First-principles data

1. AlNb2Ta (space group P4/mmm): r2SCAN+SOC energy of formation -0.20 eV per atom
2. B3FMg5O9 (space group Pnma): r2SCAN energy of formation -2.98 eV per atom
3. C4H10O3S (space group P21/c): r2SCAN+rVV10 energy of formation -0.43 eV per atom
4. CaMgO2 (space group P4/nmm): SCAN energy of formation -2.94 eV per atom